Computed values

DFT-r2SCAN run on Sr2Ir2Sn (C2/c) finished: real permittivity ε′ at 633 nm = 7.0, imaginary dielectric function ε_2(633 nm) = 16
DFT-r2SCAN run on tetragonal Li8TiP4 (P42mc) finished: enthalpy of formation = -0.9 eV per atom